First-principles data

Pt9MnSb2 [P4/mmm]
functional: r2SCAN + spin-orbit coupling
magnetic hardness parameter: 2.58
bound on the energy product: 20 kJ/m³
spin magnetisation: 0.32 T